{"formula": "NOTi4", "sg": "I41md, tetragonal", "xc": "r2SCAN meta-GGA", "unit-cell volume (24 atoms) [Å³]": 293.5}
{"formula": "AuLi8", "sg": "I4/mmm, tetragonal", "xc": "r2SCAN meta-GGA", "cell volume V [Å³]": 324.9, "number of atoms in the cell": 18}
{"formula": "Co3Ni5", "sg": "I-4m2", "xc": "HSE06 hybrid DFT", "conventional cell volume (Z = 2) [Å³]": 179.7}
{"formula": "Pt2In", "sg": "P63/mmc", "xc": "GGA-PBEsol", "volume of the unit cell (Z = 2) [Å³]": 99.77}
{"formula": "Ga3Ir2Sc2", "sg": "C2/m, monoclinic", "xc": "r2SCAN meta-GGA", "cell volume V (14 atoms) [Å³]": 237.4, "volume per atom [Å³]": 16.96}
{"formula": "Pd4Th3", "sg": "R-3, rhombohedral", "xc": "r2SCAN meta-GGA", "cell volume (hexagonal axes, Z = 6) [Å³]": 955.5}
{"formula": "InRh4V4Zn3", "sg": "I4mm, tetragonal", "xc": "PET-MAD-S 1.6 (machine-learned potential)", "cell volume V [Å³]": 341.2, "number of formula units Z": 2, "volume per atom [Å³]": 14.22}
{"formula": "tetragonal O2Zr", "xc": "optB88-vdW", "unit-cell volume (6 atoms) [Å³]": 69.08}
{"formula": "Co2Cu2MoZr3", "sg": "P4mm, tetragonal", "xc": "r2SCAN meta-GGA", "conventional cell volume [Å³]": 125.2, "number of atoms in the cell": 8}
{"formula": "Ge5Si3", "sg": "P-43m, cubic", "xc": "GGA-PBE", "conventional cell volume [Å³]": 180.8, "number of formula units Z": 1}
{"formula": "AlAs4Ga5P2", "sg": "R3, rhombohedral", "xc": "SevenNet-0 (machine-learned potential)", "volume of the unit cell (hexagonal axes, Z = 3) [Å³]": 817.4}
{"formula": "AlAs3Ga3Sb", "sg": "P3m1, trigonal", "xc": "PET-OMat-S (machine-learned potential)", "unit cell volume [Å³]": 202.0, "number of formula units Z": 1}
{"formula": "Au2Co2Se5", "sg": "P2/m, monoclinic", "xc": "r2SCAN+rVV10", "volume of the unit cell [Å³]": 358.6, "number of atoms in the cell": 18}
{"formula": "Ge2Sc", "sg": "Cmcm, orthorhombic", "xc": "r2SCAN meta-GGA", "unit cell volume [Å³]": 220.5, "number of atoms in the cell": 12}
{"formula": "LuNaTe2", "sg": "Fd-3m, cubic", "xc": "r2SCAN meta-GGA", "unit cell volume [Å³]": 1945, "number of formula units Z": 16, "volume per atom [Å³]": 30.39}
{"formula": "Bi8Se9", "sg": "R-3m, rhombohedral", "xc": "r2SCAN+rVV10", "conventional cell volume (hexagonal axes) [Å³]": 1518, "number of atoms in the cell": 51}